DFT results

Within GGA-PBEsol, Al4NP2As (P-4m2, #115) (cell parameters taken from Ga4NP2As) is found to have a lowest Γ-point phonon frequency excluding acoustic modes (imaginary reported as negative) of 84.89 1/cm. TiTaO4 (I41md, #109) was studied in GGA-PBEsol, where its lowest Γ-point phonon frequency excluding acoustic modes (imaginary reported as negative) equals 82.73 1/cm. HfNbS2Te2 (P3m1) was studied in rVV10, where its lowest Γ-point phonon frequency excluding acoustic modes (imaginary reported as negative) equals 16.13 1/cm. Cs2K2ZnP2 (R-3m, #166) ((11-20)-plane biaxial strain: +0.75%) was studied in r²SCAN, where its lowest Γ-point phonon frequency excluding acoustic modes (imaginary reported as negative) equals 40.01 1/cm, its mean clamped-ion dielectric constant equals 4.457 and its orientationally averaged refractive index in the long-wavelength limit equals 2.111. Within PET-OMat-S (machine-learned potential), ZnNiP (F-43m, #216) is found to have a lowest Γ-point phonon frequency excluding acoustic modes (imaginary reported as negative) of 133.0 1/cm. MgCd4SSe4 (Imm2, #44) was studied in GGA-PBEsol, where its lowest Γ-point phonon frequency excluding acoustic modes (imaginary reported as negative) equals 34.90 1/cm. Rb2ZnH4 (I4/mmm, #139) was studied in GGA-PBEsol, where its lowest Γ-point phonon frequency excluding acoustic modes (imaginary reported as negative) equals -165.9 1/cm, its mean clamped-ion dielectric constant equals 4.782, its orientationally averaged refractive index in the long-wavelength limit equals 2.187 and its birefringence Δn (n_e − n_o) equals -0.227. Cu2ZnSiS2Se2 (Fmm2) (-2% biaxial strain in the (001) plane) was studied in r²SCAN, where its lowest Γ-point phonon frequency excluding acoustic modes (imaginary reported as negative) equals 72.29 1/cm. Cs2Li2SeTe (P4mm, #99) was studied in PET-MAD-S 1.6 (machine-learned potential), where its lowest Γ-point phonon frequency excluding acoustic modes (imaginary reported as negative) equals 50.84 1/cm. Within GGA-PBEsol, WCo2Ni (I4/mmm) is found to have a lowest Γ-point phonon frequency excluding acoustic modes (imaginary reported as negative) of 164.7 1/cm. Ni2AuGa (Fm-3m, #225) was studied in AM05, where its lowest Γ-point phonon frequency excluding acoustic modes (imaginary reported as negative) equals 153.1 1/cm. Ti3NiRh2 (P4/mmm, #123) was studied in r²SCAN, where its lowest Γ-point phonon frequency excluding acoustic modes (imaginary reported as negative) equals 52.64 1/cm.